Simulation summary

O$_{66.67}$Ti$_{33.33}$ glass, Mn at the Ti position (Mn$_\text{Ti}$), mean over sites
functional: HSE06
remark: this method missed its lab check; a learned potential made the glass
E$_t$ − E$_V$, vertical transition -2 → -1: 1.51 eV
vertical defect level below E$_c$, charge state -2 to -1: 2.73 eV

O$_{71.43}$Ta$_{28.57}$ glass, O interstitial (O$_\text{i}$), mean over sites
functional: HSE06
remark: this method missed its lab check; a learned potential made the glass; only 3 of 6 sites gave a value
E$_t$ − E$_V$, vertical transition 0 → +1: -0.04 eV
vertical defect level below E$_c$, charge state 0 to +1: 4.97 eV